Calculated properties

GaAlN2 [P3m1] by SevenNet-l3i5+D3(BJ) (machine-learned potential) => cell volume (4 atoms) 43.74 Å³
CsRbLi₂Zn₂S₄ [C2, monoclinic] by r²SCAN => volume of the unit cell 458.7 Å³, number of atoms in the cell 20, volume per atom 22.94 Å³
CuAl₃As₂Se₂ [P4̄m2, tetragonal] by r²SCAN => unit-cell volume (Z = 1) 177.5 Å³
Ba2Sb [I4/mmm] by r2SCAN+rVV10 => unit cell volume 559.9 Å³, number of atoms in the cell 12